Calculated properties

We ran DFT (r2SCAN) on FeTiTe (F-43m) and found that its rms displacement along one axis at 298 K (Fe) is 0.061 Å, its rms displacement along one axis at 298 K (Ti) is 0.066 Å and its rms displacement along one axis at 298 K (Te) is 0.059 Å.
We ran r2SCAN+U on Mn9Zn3O16 (#115) and found that its rms displacement along one axis at 298 K (Zn) is 0.076 Å, its rms displacement along one axis at 298 K (Mn) is 0.068 Å and its rms displacement along one axis at 298 K (O) is 0.076 Å.
We ran DFT (r2SCAN) on ScAuSrS3 (#11) and found that its rms displacement along one axis at 298 K (Sr) is 0.119 Å, its rms displacement along one axis at 298 K (Au) is 0.103 Å, its rms displacement along one axis at 298 K (Sc) is 0.093 Å and its rms displacement along one axis at 298 K (S) is 0.096 Å.
We ran r2SCAN+rVV10 on molybdenum sulfoselenide (#164) and found that its rms displacement along one axis at 298 K (Mo) is 0.066 Å, its rms displacement along one axis at 298 K (Se) is 0.075 Å and its rms displacement along one axis at 298 K (S) is 0.076 Å.
When pyrochlore praseodymium ruthenate is calculated with DFT (r2SCAN), the rms displacement along one axis at 298 K (Pr) is 0.082 Å, the rms displacement along one axis at 298 K (Ru) is 0.055 Å and the rms displacement along one axis at 298 K (O) is 0.074 Å.
When TaIrO4 (#109) is calculated with DFT (r2SCAN), the rms displacement along one axis at 298 K (Ir) is 0.050 Å, the rms displacement along one axis at 298 K (Ta) is 0.060 Å and the rms displacement along one axis at 298 K (O) is 0.072 Å.
We ran DFT (r2SCAN) on caesium hexafluorobismuthate (#148) and found that its rms displacement along one axis at 298 K (Cs) is 0.176 Å, its rms displacement along one axis at 298 K (Bi) is 0.157 Å and its rms displacement along one axis at 298 K (F) is 0.211 Å.
When Sr2GaGeN (P21/m) is calculated with DFT (r2SCAN), the rms displacement along one axis at 298 K (Sr) is 0.094 Å, the rms displacement along one axis at 298 K (Ga) is 0.089 Å, the rms displacement along one axis at 298 K (Ge) is 0.096 Å and the rms displacement along one axis at 298 K (N) is 0.098 Å.
We ran DFT (r2SCAN) on OsCa2O6 (#136) and found that its rms displacement along one axis at 298 K (Ca) is 0.095 Å, its rms displacement along one axis at 298 K (Os) is 0.068 Å and its rms displacement along one axis at 298 K (O) is 0.106 Å.
When Mn3Cr4CmO12 (#204) is calculated with r2SCAN+U, the rms displacement along one axis at 298 K (Mn) is 0.069 Å, the rms displacement along one axis at 298 K (Cr) is 0.052 Å, the rms displacement along one axis at 298 K (Cm) is 0.070 Å and the rms displacement along one axis at 298 K (O) is 0.073 Å.
When AsS2 (P21) is calculated with r2SCAN+rVV10, the rms displacement along one axis at 298 K (As) is 0.128 Å and the rms displacement along one axis at 298 K (S) is 0.131 Å.
We ran r2SCAN+U on NiGd2BaO5 (#71) and found that its rms displacement along one axis at 298 K (Ba) is 0.098 Å, its rms displacement along one axis at 298 K (Gd) is 0.063 Å, its rms displacement along one axis at 298 K (Ni) is 0.075 Å and its rms displacement along one axis at 298 K (O) is 0.090 Å.
We ran DFT (r2SCAN) on Cu2ZnSnSeS3 (P1) and found that its rms displacement along one axis at 298 K (Cu) is 0.127 Å, its rms displacement along one axis at 298 K (Zn) is 0.111 Å, its rms displacement along one axis at 298 K (Sn) is 0.095 Å, its rms displacement along one axis at 298 K (Se) is 0.097 Å and its rms displacement along one axis at 298 K (S) is 0.098 Å.
We ran DFT (r2SCAN) on CoGa2S4 (I-42m) and found that its rms displacement along one axis at 298 K (Co) is 0.095 Å, its rms displacement along one axis at 298 K (Ga) is 0.092 Å and its rms displacement along one axis at 298 K (S) is 0.094 Å.
We ran r2SCAN+rVV10 on Cs2Mn3Se4 (Ibam) and found that its rms displacement along one axis at 298 K (Cs) is 0.141 Å, its rms displacement along one axis at 298 K (Mn) is 0.117 Å and its rms displacement along one axis at 298 K (Se) is 0.118 Å.
We ran DFT (r2SCAN) on ordered ZnSe0.75S0.25 (#215) and found that its rms displacement along one axis at 298 K (Zn) is 0.109 Å, its rms displacement along one axis at 298 K (Se) is 0.094 Å and its rms displacement along one axis at 298 K (S) is 0.093 Å.